{"formula": "Ni6InTe2", "sg": "I4mm", "xc": "r2SCAN", "NN Ni–Te separation [Å]": 2.46, "NN Ni–Ni separation [Å]": 2.61, "NN Ni–In separation [Å]": 2.62}
{"formula": "Ti2RhAu", "sg": "I4/mmm", "xc": "r2SCAN", "NN Ti–Au separation [Å]": 2.79, "NN Ti–Rh separation [Å]": 2.79}
{"formula": "CuSnGeTe3", "sg": "P21/m", "xc": "r2SCAN+rVV10", "NN Cu–Cu separation [Å]": 2.46, "NN Cu–Te separation [Å]": 2.56, "NN Ge–Te separation [Å]": 2.91, "NN Sn–Te separation [Å]": 2.99}
{"formula": "CsAg2YCl6", "sg": "R3", "xc": "r2SCAN+rVV10", "NN Y–Cl separation [Å]": 2.64, "NN Ag–Cl separation [Å]": 2.70, "NN Cs–Cl separation [Å]": 3.34}